[a learned potential, harmonic, on a structure that the potential relaxed and DFT didn't] monoclinic CoAgAs in P21/c, no. 14: first phononic band gap edge ratio from a machine-learned interatomic potential (upper/lower, 1 when there is no gap) = 1, zero-point vibrational energy (ZPVE) from a machine-learning interatomic potential = 31.8 meV atom⁻¹, harmonic lattice entropy at 298 K from ML force field phonons = 99.9 J/(mol K)
[r²SCAN] Y4CoAg in F-43m: hull distance = 21 meV atom⁻¹, cohesion energy = 4.14 eV atom⁻¹, total DOS at the Fermi energy = 1.04 per eV per atom, bare Sommerfeld coefficient = 14.70 mJ/(mol K²), calculated density = 5.86 g cm⁻³
[r²SCAN] Y2Rh5ZnB2 in P4/mbm: hull distance = 0.0 meV atom⁻¹, cohesion energy = 5.73 eV atom⁻¹, total DOS at the Fermi energy = 0.41 per eV per atom, bare Sommerfeld coefficient = 9.6 mJ/(mol K²), calculated density = 9.16 g cm⁻³
[r²SCAN] orthorhombic Sc6PdZn5 in Cmmm, no. 65: hull distance = 0.0 meV atom⁻¹, cohesion energy = 3.46 eV atom⁻¹, total DOS at the Fermi energy = 0.67 per eV per atom, bare Sommerfeld coefficient = 19.1 mJ/(mol K²), calculated density = 5.30 g cm⁻³